First-principles data

r2SCAN meta-GGA run on B1 Co3 Fe1 La1 [P6/mmm, #191] finished: crystal density = 8.09 g/cm³
PBE0 run on ferroelectric orthorhombic HfO₂, (Sr(Hf)–Ta(Hf)) defect complex (remark: some electrons of Sr_Hf–Ta_Hf(-5) may be the host's own; Sr_Hf–Ta_Hf(-5) may not be converged; some electrons of Ta_Hf(-3) may be the host's own) finished: binding energy Eb ((Sr(Hf)-Ta(Hf))[5-] from Sr(Hf)[2-] + Ta(Hf)[3-], positive = bound) = -0.53 eV
mTASK run on Fe1 Ge1 K2 Te4 [I-42m, #121] finished: largest atomic spin magnetic moment = 3.634 μB
r2SCAN meta-GGA run on c-BN (001)–ScIr interface finished: interfacial energy = 3.11 J m⁻²
r2SCAN+rVV10 run on Bi1 La1 S5 Sn1 [Pnma, #62] finished: E_f = -1.1 eV atom⁻¹
r2SCAN + SOC run on La2 O2 Se1 [P-3m1, #164], conduction-band electrons finished: Seebeck coefficient S at T = 600 K and doping concentration 1e+18 cm⁻³ = -682 uV/K, Seebeck coefficient S at T = 600 K and doping concentration 1e+19 cm⁻³ = -484 uV/K, Seebeck coefficient S at T = 600 K and doping concentration 1e+20 cm⁻³ = -292 uV/K, Seebeck coefficient S at T = 600 K and doping concentration 1e+21 cm⁻³ = -131 uV/K
r2SCAN meta-GGA run on Ba1 Pd6 Si4 [P-6m2, #187] finished: resistivity × MFP, worst axis = 30.0 ×10⁻¹⁶ Ω m²
PBE0 run on hexagonal La₂O₃ [P-3m1, #164], (Al(La)–Al(La)) defect complex (remark: some electrons of Al_La–Al_La(-2) may be the host's own) finished: metastable ε(-/2-) − Ev = 5.12 eV
Boltzmann equation in PBEsol run on In1 O3 Sc1 [P6₃cm, #185], temperature: 300 finished: directionally averaged lattice thermal conductivity κl at 300 K from the phonon BTE with PBEsol force constants = 2.26 W/(m·K), lattice thermal conductivity along the least conductive direction at 300 K (BTE, PBEsol) = 1.85 W/(m·K), lattice thermal conductivity anisotropy κ_max/κ_min at 300 K (PBEsol, BTE) = 1.66, average phonon linewidth-to-frequency ratio at 300 K from the Boltzmann transport equation with PBEsol = 5.85 %, ratio of off-diagonal to total phonon thermal conductivity at 300 K in a PBEsol BTE calculation = 29.69 %
r2SCAN+U run on O13 P3 V3 Zn1 [P2₁, #4] finished: electron effective mass = 7.50 m₀
r2SCAN meta-GGA run on Ca1 Ga3 O7 Y1 [Cmm2, #35] finished: principal component of the electric field gradient at the calcium site = -4.16 ×10²¹ V/m², quadrupole asymmetry parameter for calcium = 0.53, unsigned quadrupole coupling constant (QCC) of Ca = 4.10 MHz, highest Ca NQR frequency = 0.853 MHz, principal component of the electric field gradient at the yttrium site = -12.1 ×10²¹ V/m², quadrupole asymmetry parameter for yttrium = 0.08
r2SCAN meta-GGA run on In1 Ru2 Sc2 [Immm, #71] finished: n(In 5p) per atom summed over filled states = 2.3, mean energy of the filled indium 5p states measured from the Fermi level = -2.82 eV